Q: What does r2SCAN give for scandium rhenium boride (Sc2ReB6) in Pbam (remark: metallic, and in good metals electrons carry most of the heat)?
A: The Pugh ratio (K/G) is 1.12, the vl is 8.87 km/s, the transverse sound velocity is 5.66 km/s, the Debye velocity is 6.22 km/s, the ΘD is 869 K and the minimum lattice contribution to the thermal conductivity is 2.5 W/(m K).

Q: What does r2SCAN give for ThCr2Si2-type PrCo2Si2 in I4/mmm (remark: metallic, and in good metals electrons carry most of the heat)?
A: The Pugh ratio (K/G) is 1.43, the vl is 5.99 km/s, the transverse sound velocity is 3.60 km/s, the Debye velocity is 3.99 km/s, the ΘD is 474 K and the minimum lattice contribution to the thermal conductivity is 1.2 W/(m K).

Task: estimate the r2SCAN+rVV10 result for C20H22Br2N2O2 in P-1.
Answer: Pugh ratio (K/G) 2.87, vl 3.55 km/s, transverse sound velocity 1.73 km/s, Debye velocity 1.94 km/s, ΘD 271 K and minimum lattice contribution to the thermal conductivity 0.86 W/(m K)

Q: What does r2SCAN give for Pb2(PO4)I in P21/c?
A: The Pugh ratio (K/G) is 1.85, the vl is 2.73 km/s, the transverse sound velocity is 1.53 km/s, the Debye velocity is 1.70 km/s, the ΘD is 186 K and the minimum lattice contribution to the thermal conductivity is 0.43 W/(m K).

Q: What does r2SCAN give for the Sc-Pt-Al compound Sc4Pt3Al16 in P4/mmm (remark: metallic, and in good metals electrons carry most of the heat)?
A: The Pugh ratio (K/G) is 1.87, the vl is 6.12 km/s, the transverse sound velocity is 3.42 km/s, the Debye velocity is 3.81 km/s, the ΘD is 438 K and the minimum lattice contribution to the thermal conductivity is 1.1 W/(m K).

Task: estimate the r2SCAN result for calciotantite (CaTa4O11).
Answer: Pugh ratio (K/G) 3.32, vl 5.91 km/s, transverse sound velocity 2.74 km/s, Debye velocity 3.09 km/s, ΘD 392 K and minimum lattice contribution to the thermal conductivity 1.2 W/(m K)

Q: What does r2SCAN give for the Sc-Mg-Pt compound Sc2MgPt3 in P4/mmm (remark: metallic, and in good metals electrons carry most of the heat)?
A: The Pugh ratio (K/G) is 3.59, the vl is 4.12 km/s, the transverse sound velocity is 1.86 km/s, the Debye velocity is 2.09 km/s, the ΘD is 242 K and the minimum lattice contribution to the thermal conductivity is 0.66 W/(m K).

Task: estimate the r2SCAN+U result for spiroffite-type Co2Te3O8.
Answer: Pugh ratio (K/G) 1.83, vl 4.11 km/s, transverse sound velocity 2.31 km/s, Debye velocity 2.57 km/s, ΘD 312 K and minimum lattice contribution to the thermal conductivity 0.81 W/(m K)

Q: What does r2SCAN give for TeO3 in P6322?
A: The Pugh ratio (K/G) is 1.36, the vl is 6.92 km/s, the transverse sound velocity is 4.21 km/s, the Debye velocity is 4.65 km/s, the ΘD is 624 K and the minimum lattice contribution to the thermal conductivity is 1.7 W/(m K).

Task: estimate the r2SCAN result for the Ca-Co-Sn compound CaCoSn2 in Cmcm (remark: metallic, and in good metals electrons carry most of the heat).
Answer: Pugh ratio (K/G) 1.40, vl 4.19 km/s, transverse sound velocity 2.53 km/s, Debye velocity 2.80 km/s, ΘD 301 K and minimum lattice contribution to the thermal conductivity 0.67 W/(m K)

Q: What does r2SCAN+rVV10 give for strontium indium arsenide (Sr3In2As4) in Pnnm?
A: The Pugh ratio (K/G) is 1.56, the vl is 4.04 km/s, the transverse sound velocity is 2.37 km/s, the Debye velocity is 2.63 km/s, the ΘD is 256 K and the minimum lattice contribution to the thermal conductivity is 0.52 W/(m K).

Q: What does r2SCAN+U give for manganese tantalum oxide (Mn4Ta2O9) in Cc?
A: The Pugh ratio (K/G) is 2.52, the vl is 6.01 km/s, the transverse sound velocity is 3.06 km/s, the Debye velocity is 3.43 km/s, the ΘD is 450 K and the minimum lattice contribution to the thermal conductivity is 1.3 W/(m K).